Simulation summary

EAM (force field) gives intermetallic Cu₃Ni in P6₃/mmc, #194 a volume of 11.8 Å³/atom.
r²SCAN+rVV10 predicts that PtBr2 in R-3m has a bulk modulus of 16 GPa.
r2SCAN meta-GGA predicts that intermetallic VMoRhIr in Pmmm, #47 has a bulk modulus of 293 GPa.
vdW-DF-C09 gives a neutral Li interstitial defect (Liᵢ) in indium gallium phosphide (InGa₅P₆) in Pm, #6 (vs. pure elements, 24 atoms/cell) (remark: doubtful: it includes the strain energy of another functional's geometry) a formation energy of 0.66 eV.
r2SCAN meta-GGA gives Si substituting for Cu (next to 4 Al and 4 Cu) in beta1-Cu3Al in Fm-3m (1 in 24) a substitution energy of 0.84 eV.
r2SCAN meta-GGA predicts that VCoRhGa in F-43m has a net magnetic moment of 0.50 μB/atom.
r2SCAN meta-GGA gives Na4MgF6 in R-3c a mean electron effective mass of 0.58 m_e.
r²SCAN+rVV10 predicts that fcc Pt(111) deposited on hexagonal YCu₅(0001) has a work of separation of 4.96 J/m², a shortest distance across of 2.60 Å and a contact potential of 1.61 eV.
DFT (PBEsol) predicts that AgBS₂ in Cc, #9 (pressure: 4 GPa) has a lowest optical phonon at the zone centre (negative if imaginary) of 55.00 cm⁻¹.
r²SCAN+rVV10 gives lithium cerium telluride (Li₅CeTe₄) in Immm, #71 a mean electron effective mass of 16.00 m_e.
DFT (PBEsol) gives O₂S₂Sr₂Zr in I4/mmm, #139 (remark: doubtful) a mean electron effective mass of 0.74 m_e.
r²SCAN+rVV10 predicts that rhombohedral Bi(0001) deposited on cubic LaN(100) has a shortest distance across of 2.60 Å and an interface dipole of 1.38 eV.
SCAN gives BeCd₃S₃Te in Amm2, #38 a volume of 24.4 Å³/atom.
MACE-MPA-0 (machine-learned potential) gives Cd₂Pb₄S₃Se₃ in C2/m, #12 a formation energy of -0.52 eV/atom.
r2SCAN meta-GGA gives Pd2Ge in P63/mmc a volume of 15.0 Å³/atom.
r2SCAN meta-GGA predicts that LiO₅SbSi in C2/c, #15 has an energy above hull of 2 meV/atom, a cohesive energy of 5.16 eV/atom, a density of 4.24 g/cm³ and a formation energy with spin-orbit coupling of -2.284 eV/atom.